Simulation summary

KNbTe2 [P21/m] / r2SCAN+rVV10 / cell volume V (Z = 2) 224.4 Å³
Ca3Cd2As2Se2 [R-3m] / DFT (r2SCAN) / cell volume V (hexagonal axes, Z = 6) 1360 Å³
K2In2Te3 [Fmm2] / r2SCAN+rVV10 / cell volume V 984.8 Å³ / number of formula units Z 4
SnTcF6 [R-3] / DFT (r2SCAN) / cell volume V (hexagonal axes) 388.1 Å³ / number of formula units Z 3
chalcocyanite (copper sulfate) / DFT (r2SCAN) / cell volume V (24 atoms) 272.6 Å³ / volume per atom 11.36 Å³
Nb4ZnC2As [Amm2] / DFT-PBEsol / cell volume V (16 atoms) 225.9 Å³
BiInTa2O8 [P-1] / DFT (r2SCAN) / cell volume V (Z = 2) 306.0 Å³
Ru5Pt3 [C2/m] / SevenNet-0 (machine-learned potential) / cell volume V 234.4 Å³ / number of atoms in the cell 16
4H-germanium / PET-OMAD-S (machine-learned potential) / cell volume V (8 atoms) 182.3 Å³ / volume per atom 22.78 Å³
Mg2CuSn [P4/mmm] / vdW-DF3-opt2 / cell volume V 77.64 Å³ / number of formula units Z 1
In2NAs [P3m1] / PET-OMAD-S (machine-learned potential) / cell volume V (Z = 1) 85.44 Å³
InTiTe2 [P4/mmm] / DFT-PBEsol / cell volume V (4 atoms) 104.2 Å³
TaAg2Au8 [Immm] / DFT (r2SCAN) / cell volume V (22 atoms) 403.9 Å³
SrNpO2(SeO3)2 [P-1] / DFT (r2SCAN) / cell volume V (24 atoms) 393.4 Å³ / volume per atom 16.39 Å³
PbSn2ZnSe4 [Cm] / hybrid DFT (HSE06) / cell volume V (Z = 2) 458.7 Å³ / volume per atom 28.67 Å³
zircon-type scandium phosphate [I4_1/amd] / SevenNet-l3i5 (machine-learned potential) / cell volume V (Z = 4) 259.2 Å³